Computed values

Formula, Functional, Remark, Result, experiment
Ag3Sb on Ge(100), r2SCAN with HSE06 band edges, this method failed its lab check, electron barrier 0.62 eV; hole barrier 0.03 eV, -
Pt(001)/diamond-type C(111) stack, r2SCAN+rVV10 with HSE06 band edges, -, electron barrier 3.87 eV, -
cubic CdS(100) contacted by FePt(001), r2SCAN+rVV10 with HSE06 band edges, this method failed a lab check: a barrier's change between two metals on one substrate, electron barrier 0.655 eV; hole barrier 1.45 eV, -
W on InAlP2(110), r2SCAN with HSE06 band edges, this method failed a lab check: a barrier's change between two contacts on one III–V crystal; this method failed a lab check: a barrier's change between two nitrides or other such compounds on Si or Ge, electron barrier 0.839 eV; hole barrier 1.39 eV, -
Pd(001)/brookite-type TiO2(110) stack, r2SCAN+rVV10 with HSE06 band edges, -, electron barrier 0.71 eV, "Pd on TiO2: Schottky barrier for electrons 0.67 eV (initial value in air, before hydrogen exposure)"
I4/mmm MoSi2(001) on P21/c HfO2(10-1), r2SCAN+rVV10 with HSE06 band edges, this method failed a lab check: a barrier's change between two metals on one substrate, electron barrier 1.71 eV; hole barrier 3.96 eV, -
RbTbS2(10-14) contacted by LaMg2(110), r2SCAN+rVV10 with HSE06 band edges, this method failed a lab check: a barrier's change between two metals on one substrate; 4f levels left out, electron barrier 0.380 eV; hole barrier 2.75 eV, -
Cr3Si on CdZnTe2(001), r2SCAN with HSE06 band edges, this method failed a lab check: a barrier's change between two contacts on one III–V crystal; this method failed a lab check: a barrier's change between two nitrides or other such compounds on Si or Ge, electron barrier 0.88 eV; hole barrier 0.59 eV, -
CoSi2(110)–1L-MoTe2 interface, r2SCAN+rVV10 with HSE06 band edges, "this method failed a lab check: a barrier's change between two contacts, against spectra", electron barrier 0.516 eV; hole barrier 0.859 eV, -
Fm-3m GdSb(100) on Ia-3d Y3Al5O12(100), r2SCAN+rVV10 with HSE06 band edges, this method failed a lab check: a barrier's change between two metals on one substrate; 4f levels left out, electron barrier 1.84 eV; hole barrier 4.41 eV, -
ZrCu5 on O-terminated diamond(110), r2SCAN with HSE06 band edges, this method failed its lab check, electron barrier 4.08 eV; hole barrier 1.22 eV, -
VTe2–1L-α-In2Se3 (octahedral In down) interface, r2SCAN+rVV10 with HSE06 band edges, "this method failed a lab check: a barrier's change between two contacts, against spectra", electron barrier -0.135 eV; hole barrier 1.673 eV, -
Os on CdSe(0001), r2SCAN with HSE06 band edges, this method failed a lab check: a barrier's change between two contacts on one III–V crystal; this method failed a lab check: a barrier's change between two nitrides or other such compounds on Si or Ge, electron barrier -0.291 eV; hole barrier 1.71 eV, -
Ru on F-terminated diamond(110), r2SCAN with HSE06 band edges, this method failed its lab check, electron barrier 1.29 eV; hole barrier 4.01 eV, -
Be on Cd2SeTe(001), r2SCAN with HSE06 band edges, this method failed a lab check: a barrier's change between two contacts on one III–V crystal; this method failed a lab check: a barrier's change between two nitrides or other such compounds on Si or Ge, electron barrier -0.0462 eV; hole barrier 1.14 eV, -
MgWO4(11-1) contacted by LaTe(100), r2SCAN+rVV10 with HSE06 band edges, this method failed a lab check: a barrier's change between two metals on one substrate, electron barrier 0.272 eV; hole barrier 4.54 eV, -
C2/m CuAl(001) on P63/mmc K3P(10-10), r2SCAN+rVV10 with HSE06 band edges, this method failed a lab check: a barrier's change between two metals on one substrate, electron barrier 0.28 eV; hole barrier 0.60 eV, -
ScPO4(110) contacted by Al(111), r2SCAN+rVV10 with HSE06 band edges, this method failed a lab check: a barrier's change between two metals on one substrate, electron barrier 1.41 eV; hole barrier 5.29 eV, -
P63/mmc Ti2AlN(0001) on Pnnm RuP2(001), r2SCAN+rVV10 with HSE06 band edges, this method failed a lab check: a barrier's change between two metals on one substrate, electron barrier 0.55 eV; hole barrier 0.50 eV, -
monolayer MoSe2 on Ti2CCl2, r2SCAN+rVV10 with HSE06 band edges, "this method failed a lab check: a barrier's change between two contacts, against spectra", electron barrier 0.914 eV; hole barrier 0.891 eV, -
Mg2NF(001) contacted by MgAg(100), r2SCAN+rVV10 with HSE06 band edges, this method failed a lab check: a barrier's change between two metals on one substrate, electron barrier 1.90 eV; hole barrier 1.77 eV, -
ZnSiN2(010) contacted by NbSi2(10-11), r2SCAN+rVV10 with HSE06 band edges, this method failed a lab check: a barrier's change between two metals on one substrate, electron barrier 2.33 eV; hole barrier 2.55 eV, -
"C49-TiSi2 on Si(110), with segregated Ga", r2SCAN with HSE06 band edges, this method failed its lab check, electron barrier 0.51 eV; hole barrier 0.61 eV, -
"rhombohedral CuAlO2(01-12) contacted by Ti2N(110), lattice match 2", r2SCAN+rVV10 with HSE06 band edges, this method failed a lab check: a barrier's change between two metals on one substrate, electron barrier 1.16 eV; hole barrier 2.34 eV, -
"Te2O5(10-1) contacted by SmRh(111), lattice match 2", r2SCAN+rVV10 with HSE06 band edges, this method failed a lab check: a barrier's change between two metals on one substrate; 4f levels left out, electron barrier 0.252 eV; hole barrier 3.08 eV, -
R32 Ni3Se2(01-12) on R-3m B(11-20), r2SCAN+rVV10 with HSE06 band edges, this method failed a lab check: a barrier's change between two metals on one substrate, electron barrier 2.13 eV; hole barrier -0.0800 eV, -
RuGa on GaAs(110), r2SCAN with HSE06 band edges, this method failed its lab check, electron barrier 0.84 eV; hole barrier 0.38 eV, -
Ga2AsP(100) [zincblende (110)] contacted by YPt3(110), r2SCAN+rVV10 with HSE06 band edges, this method failed a lab check: a barrier's change between two metals on one substrate, electron barrier 1.03 eV; hole barrier 0.730 eV, -
InAs(110) contacted by Nb3Ge(110), r2SCAN+rVV10 with HSE06 band edges, this method failed a lab check: a barrier's change between two metals on one substrate, electron barrier -0.10 eV; hole barrier 0.39 eV, -
MgSe2(100) contacted by VN(100), r2SCAN+rVV10 with HSE06 band edges, this method failed a lab check: a barrier's change between two metals on one substrate, electron barrier 0.76 eV; hole barrier 1.90 eV, -
MgB2 on 3C-SiC(110), r2SCAN with HSE06 band edges, this method failed its lab check, electron barrier 0.37 eV; hole barrier 1.85 eV, -
Pt(001)/ThO2(110) stack, r2SCAN+rVV10 with HSE06 band edges, -, electron barrier 3.54 eV, -